Calculated properties

compound & system & method & remark & result \\
\hline
amorphous Al2HfO5 & Co substituting for Hf (Co_Hf), mean of the individual site values & HSE06 & this method missed its lab check; a learned potential made the glass & vertical transition level (-3 → -2) relative to the valence band maximum 3.99 eV; EC − Et, vertical transition -3 → -2 1.74 eV \\
amorphous Zr2Al2O7 & Si on O's site, mean over sites & HSE06 & this method missed its lab check; a learned potential made the glass & vertical transition level (+1 → +2) relative to the valence band maximum 2.68 eV; EC − Et, vertical transition +1 → +2 2.60 eV; vertical transition level (+1 → 0) relative to the valence band maximum 4.86 eV; EC − Et, vertical transition +1 → 0 0.42 eV; vertical transition level (0 → +1) relative to the valence band maximum 2.21 eV; EC − Et, vertical transition 0 → +1 3.06 eV \\
amorphous InGaZnO4 & Cr substituting for In (Cr_In), mean of the individual site values & HSE06 & this method missed its lab check; a learned potential made the glass & vertical transition level (+3 → +2) relative to the valence band maximum 1.56 eV; vertical transition level (+2 → +1) relative to the valence band maximum 2.18 eV; EC − Et, vertical transition +2 → +1 0.54 eV; vertical transition level (0 → +1) relative to the valence band maximum 0.24 eV; EC − Et, vertical transition 0 → +1 2.45 eV \\
amorphous La2Si2O7 & O self-interstitial (O_i), mean of the individual site values & HSE06 & this method missed its lab check; a learned potential made the glass; only 3 of 6 sites gave a value & vertical transition level (-2 → -1) relative to the valence band maximum 0.29 eV; EC − Et, vertical transition -2 → -1 5.63 eV \\
amorphous Si3N4 & Bi substituting for Si (Bi_Si), mean of the individual site values & HSE06 & this method missed its lab check in oxides; a learned potential made the glass; only 1 of 6 sites gave a value & vertical transition level (-1 → -2) relative to the valence band maximum 4.77 eV; EC − Et, vertical transition -1 → -2 -0.33 eV \\
amorphous Si2N2O & Ni substituting for Si (Ni_Si), mean of the individual site values & HSE06 & this method missed its lab check in oxides; a learned potential made the glass & vertical transition level (0 → -1) relative to the valence band maximum 2.09 eV; EC − Et, vertical transition 0 → -1 2.72 eV; vertical transition level (-1 → -2) relative to the valence band maximum 3.52 eV; EC − Et, vertical transition -1 → -2 1.17 eV \\
amorphous Y2O3 & As substituting for Y (As_Y), mean of the individual site values & HSE06 & this method missed its lab check; a learned potential made the glass; often inside a band & vertical transition level (0 → +1) relative to the valence band maximum -0.11 eV; EC − Et, vertical transition 0 → +1 5.25 eV \\
amorphous Si4N2O5 & N self-interstitial (N_i), mean of the individual site values & HSE06 & this method missed its lab check in oxides; a learned potential made the glass; HSE06 spreads holes too much in silica; only 1 of 6 sites gave a value & vertical transition level (-2 → -1) relative to the valence band maximum 1.26 eV; EC − Et, vertical transition -2 → -1 4.07 eV \\
amorphous TiO2 & Ti vacancy (V_Ti), mean of the individual site values & HSE06 & this method missed its lab check; a learned potential made the glass & vertical transition level (-3 → -4) relative to the valence band maximum 3.31 eV; EC − Et, vertical transition -3 → -4 0.93 eV \\